Computed values

Within r2SCAN + spin-orbit coupling, C₂₈H₄₆Li₂N₄ (P1̄) is found to have a valence-band spin splitting Δv of 0.00 meV, a k-linear spin-splitting coefficient of the valence band of 0.00 eV Å, a spin splitting of the conduction band of 0.00 meV and a CB spin-splitting coefficient α of 0.00 eV Å.

NaHg₂O₂I (P6₂22) was studied in r2SCAN + spin-orbit coupling, where its valence-band spin splitting Δv equals 8 meV, its k-linear spin-splitting coefficient of the valence band equals 0.15 eV Å and its spin splitting of the conduction band equals 0.00 meV.

Within r2SCAN + spin-orbit coupling, KIO₃ (potassium iodate) (R3c) is found to have a valence-band spin splitting Δv of 34 meV, a k-linear spin-splitting coefficient of the valence band of 0.37 eV Å, a spin splitting of the conduction band of 69 meV and a CB spin-splitting coefficient α of 0.74 eV Å.

Within r2SCAN + spin-orbit coupling, Ba4Sb2O (P21/m) is found to have a valence-band spin splitting Δv of 0.00 meV, a k-linear spin-splitting coefficient of the valence band of 0.00 eV Å, a spin splitting of the conduction band of 0.00 meV and a CB spin-splitting coefficient α of 0.00 eV Å.

LiI (P63/mmc) was studied in r2SCAN + spin-orbit coupling, where its valence-band spin splitting Δv equals 0.00 meV, its k-linear spin-splitting coefficient of the valence band equals 0.00 eV Å, its spin splitting of the conduction band equals 0.00 meV and its CB spin-splitting coefficient α equals 0.00 eV Å.

Bi₂MgO₄ (C2/m) was studied in r2SCAN + spin-orbit coupling, where its valence-band spin splitting Δv equals 0.00 meV, its k-linear spin-splitting coefficient of the valence band equals 0.00 eV Å, its spin splitting of the conduction band equals 0.00 meV and its CB spin-splitting coefficient α equals 0.00 eV Å.

Within r2SCAN + spin-orbit coupling, Ta3O7F (Cmmm) is found to have a valence-band spin splitting Δv of 0.00 meV, a k-linear spin-splitting coefficient of the valence band of 0.00 eV Å, a spin splitting of the conduction band of 0.00 meV and a CB spin-splitting coefficient α of 0.00 eV Å.

CaO₂ (calcium peroxide) (C2/c) was studied in r2SCAN + spin-orbit coupling, where its valence-band spin splitting Δv equals 0.00 meV, its k-linear spin-splitting coefficient of the valence band equals 0.00 eV Å, its spin splitting of the conduction band equals 0.00 meV and its CB spin-splitting coefficient α equals 0.00 eV Å.

Within r2SCAN + spin-orbit coupling, KTi(CO₃)(PO₄) (P2₁) is found to have a valence-band spin splitting Δv of 0.00 meV and a spin splitting of the conduction band of 3 meV.

Within r2SCAN + spin-orbit coupling, CsPbYI₆ (P312) is found to have a valence-band spin splitting Δv of 110 meV and a spin splitting of the conduction band of 350 meV.

Within r2SCAN + spin-orbit coupling, SnICl (Pnma) is found to have a valence-band spin splitting Δv of 0.00 meV, a k-linear spin-splitting coefficient of the valence band of 0.00 eV Å, a spin splitting of the conduction band of 0.00 meV and a CB spin-splitting coefficient α of 0.00 eV Å.

Within r2SCAN + spin-orbit coupling, Li₅NI₂ (Immm) is found to have a valence-band spin splitting Δv of 0.00 meV, a k-linear spin-splitting coefficient of the valence band of 0.00 eV Å, a spin splitting of the conduction band of 0.00 meV and a CB spin-splitting coefficient α of 0.00 eV Å.

Na₃AlO₃ (P2₁/c) was studied in r2SCAN + spin-orbit coupling, where its valence-band spin splitting Δv equals 0.00 meV, its k-linear spin-splitting coefficient of the valence band equals 0.00 eV Å, its spin splitting of the conduction band equals 0.00 meV and its CB spin-splitting coefficient α equals 0.00 eV Å.

Within r2SCAN + spin-orbit coupling, Cs₂AsOF₅ (I4mm) is found to have a valence-band spin splitting Δv of 0.00 meV and a spin splitting of the conduction band of 0.00 meV.

Ba₂MgF₆ (P2₁/c) was studied in r2SCAN + spin-orbit coupling, where its valence-band spin splitting Δv equals 0.00 meV, its k-linear spin-splitting coefficient of the valence band equals 0.00 eV Å, its spin splitting of the conduction band equals 0.00 meV and its CB spin-splitting coefficient α equals 0.00 eV Å.

ordered MoSe₁.₅S₀.₅ (P6̄m2) was studied in r2SCAN + spin-orbit coupling, where its valence-band spin splitting Δv equals 0.00 meV and its spin splitting of the conduction band equals 3 meV.

Within r2SCAN + spin-orbit coupling, C₈H₁₄O₁₂Zn (P1̄) is found to have a valence-band spin splitting Δv of 0.00 meV, a k-linear spin-splitting coefficient of the valence band of 0.00 eV Å, a spin splitting of the conduction band of 0.00 meV and a CB spin-splitting coefficient α of 0.00 eV Å.

Cu₂ZnO₄ (I4₁/a) was studied in r2SCAN + spin-orbit coupling, where its valence-band spin splitting Δv equals 0.00 meV, its k-linear spin-splitting coefficient of the valence band equals 0.00 eV Å, its spin splitting of the conduction band equals 0.00 meV and its CB spin-splitting coefficient α equals 0.00 eV Å.

Within r2SCAN + spin-orbit coupling, KAlSi3O8 (P-1) is found to have a valence-band spin splitting Δv of 0.00 meV, a k-linear spin-splitting coefficient of the valence band of 0.00 eV Å, a spin splitting of the conduction band of 0.00 meV and a CB spin-splitting coefficient α of 0.00 eV Å.

KMgInCl6 (P-31c) was studied in r2SCAN + spin-orbit coupling, where its valence-band spin splitting Δv equals 0.00 meV, its k-linear spin-splitting coefficient of the valence band equals 0.00 eV Å, its spin splitting of the conduction band equals 0.00 meV and its CB spin-splitting coefficient α equals 0.00 eV Å.

Within r2SCAN + spin-orbit coupling, Ag₃TaI₂F₆ (C2/m) is found to have a valence-band spin splitting Δv of 0.00 meV, a k-linear spin-splitting coefficient of the valence band of 0.00 eV Å, a spin splitting of the conduction band of 0.00 meV and a CB spin-splitting coefficient α of 0.00 eV Å.

C₁₀H₈HgI₂N₂S₂ (C2/c) was studied in r2SCAN + spin-orbit coupling, where its valence-band spin splitting Δv equals 0.00 meV, its k-linear spin-splitting coefficient of the valence band equals 0.00 eV Å, its spin splitting of the conduction band equals 0.00 meV and its CB spin-splitting coefficient α equals 0.00 eV Å.

C₃₄H₂₀CaO₈ (P1̄) was studied in r2SCAN + spin-orbit coupling, where its valence-band spin splitting Δv equals 0.00 meV, its k-linear spin-splitting coefficient of the valence band equals 0.00 eV Å, its spin splitting of the conduction band equals 0.00 meV and its CB spin-splitting coefficient α equals 0.00 eV Å.

Within r2SCAN + spin-orbit coupling, Ba₂CdUS₆ (C2/m) is found to have a valence-band spin splitting Δv of 0.00 meV, a k-linear spin-splitting coefficient of the valence band of 0.00 eV Å, a spin splitting of the conduction band of 0.00 meV and a CB spin-splitting coefficient α of 0.00 eV Å.